Simulation summary

N1 Nb1 O2 Sr1 in I4cm, tetragonal was studied in HSE06, where its unit cell volume (20 atoms) equals 266.8 Å³.
CuCr2Se4 (copper chromium selenide) in Fd-3m, cubic was studied in PET-OMat-S (machine-learned potential), where its unit cell volume equals 1123 Å³ and its number of formula units Z equals 8.
Mg2La3In4 intermetallic in C2/m, monoclinic was studied in PET-OMAD-S (machine-learned potential), where its unit cell volume equals 484.6 Å³ and its number of atoms in the cell equals 18.
delta-HAlO2 in Pmn21, orthorhombic was studied in SevenNet-0 (machine-learned potential), where its unit cell volume (Z = 2) equals 58.02 Å³ and its volume per atom equals 7.253 Å³.
Within r²SCAN+rVV10, RbZn2Cl5 in P31m is found to have a unit cell volume of 207.8 Å³ and a number of formula units Z of 1.
CsVF6 (cesium vanadium fluoride) in F-43m, cubic was studied in LDA, where its unit cell volume equals 570.6 Å³ and its number of atoms in the cell equals 32.
ω-WB2 was studied in r²SCAN, where its unit cell volume equals 109.9 Å³ and its number of formula units Z equals 4.
Within r²SCAN, Al1 Ga3 N3 P1 in R3m, rhombohedral is found to have a unit cell volume (hexagonal axes, 24 atoms) of 316.5 Å³.
Within rVV10, Si1 Te1 in Cmc21, orthorhombic is found to have a unit cell volume (Z = 4) of 234.0 Å³.
ordered Mg0.25Zn0.75GeO3 in C2, monoclinic was studied in rigid-ion Morse (force field), where its unit cell volume (40 atoms) equals 516.6 Å³ and its volume per atom equals 12.91 Å³.
Within rigid-ion Morse (force field), cubic perovskite CaSnO3 is found to have a unit cell volume of 64.70 Å³ and a number of atoms in the cell of 5.
Within LDA, B2 In1 N2 P1 in Cm, monoclinic is found to have a unit cell volume of 166.2 Å³ and a number of formula units Z of 2.
Within r²SCAN, Ge1 P4 Si2 in I-42m, tetragonal is found to have a unit cell volume of 273.6 Å³, a number of atoms in the cell of 14 and a volume per atom of 19.54 Å³.
Within r²SCAN, cubic CoSe2 in Pa-3 is found to have a unit cell volume of 203.9 Å³ and a number of atoms in the cell of 12.
HfMoSe3Te in Pm was studied in rVV10, where its unit cell volume (Z = 2) equals 294.5 Å³.
Within r²SCAN, Al2 F15 Sb3 in P31m, trigonal is found to have a unit cell volume (20 atoms) of 388.8 Å³.